At the hybrid DFT (HSE06) level, the H interstitial in orthorhombic PbUO4 in Pbcm shows a transition level above valence band (+1/0) of 1.71 eV and a transition level below conduction band (+1/0) of 1.43 eV. At the SevenNet-l3i5 (machine-learned potential) level, rhombohedral Pt2Cu3 in R-3m (-1.2% isotropic strain within the (0001) plane) shows a lowest optical phonon at the zone centre (negative if imaginary) of 45.05 cm⁻¹. According to PET-OMAD-S (machine-learned potential), tetragonal Sc4SiSe3 in I4/mmm (uniaxial strain ∥ [100]: -2%) has a lowest optical phonon at the zone centre (negative if imaginary) of 91.25 cm⁻¹. According to DFT-PBEsol, Ca3Rh2Ga3 in Pnma has a resistivity rise at 300 K of 0.35 % per K, a resistivity at 77 K of 26 μΩ cm, a resistivity of 8nm wire along best of three axes at 300 K of 110 μΩ cm, a current weighted mean free path at 300 K of 2.7 nm, a Drude lifetime at 300 K of 9.8 fs and an electronic thermal conductivity by Wiedemann Franz at 300 K of 5.5 W/(m K). At the HSE06+D3 level, rhombohedral C3H12AlN in R3m (+3.6% isotropic strain within the (11-20) plane) shows a mean electron effective mass of 1.50 electron masses. At the SevenNet-l3i5 (machine-learned potential) level, orthorhombic Hf2TaMoSi2 in Pmc2_1 shows a bulk modulus of 171 GPa. According to r2SCAN+rVV10, monolayer PtS2 on Mg(0001) (remark: the sheet didn't stay whole) has a unrelaxed work of separation of 1.318 J/m², a spacing of 2.097 Å and a work function of the contact of 3.740 eV. According to DFT-PBEsol, monoclinic CoPdNi4 in C2/m (remark: without LO-TO splitting) has a highest zone-center phonon frequency of 293 cm⁻¹. According to r2SCAN+rVV10, Pnma Pt3Ge2(001) on P63/mmc Li3P(10-10) has a shortest distance across of 2.30 Å and an interface dipole of 2.21 eV. According to DFT (r2SCAN), hexagonal Ca2RhAl3 in P6_3/mmc has a nearest neighbours (Al–Al) of 2.67 Å, a nearest neighbours (Rh–Al) of 2.69 Å and a nearest neighbours (Ca–Al) of 3.16 Å. At the r2SCAN+U level, Ba7Cr(BO3)6 in P-1 (at 600 K) shows a lattice thermal conductivity of 0.83 W/(m K), an isotopically pure lattice thermal conductivity of 0.83 W/(m K), a lattice thermal conductivity in 100 nm grains of 0.79 W/(m K), a lattice thermal diffusivity of 0.33 mm²/s, an isochoric heat capacity of 2.48 MJ/(m³ K) and a heat capacity weighted anharmonic linewidth percent of frequency of 7.3. At the hybrid DFT (HSE06) level, BaAu4Bi4 in I4/m (on the lattice of CaAu4Bi4) shows a theoretical band gap of 0.00 eV. According to DFT (r2SCAN), tetragonal Hf2Ge in I4/mcm has a mean Bader basin volume (Hf) of 18.2 Å³ and a mean Bader basin volume (Ge) of 21.2 Å³. According to r2SCAN+rVV10, amorphous C86Si14 at 2.737 g/cm³ (remark: a learned potential made the glass; this method failed its lab check; its conductivities tend to be low) has a Allen-Feldman thermal conductivity (600 K) of 2.06 W/(m K). According to DFT (r2SCAN), tetragonal MgScHf in I4mm has a resistivity at 300 K of 30.3 μΩ cm. At the DFT (r2SCAN) level, orthorhombic TaRhCu2Ni2 in Imm2 shows a density of 11.95 g/cm³, a mean distance to the nearest neighbour of 2.464 Å, a lattice constant a of 4.680 Å, a lattice constant b of 4.726 Å, a lattice constant c of 6.637 Å and a mean distance from the Ta site to its 16 nearest neighbours of 2.787 Å.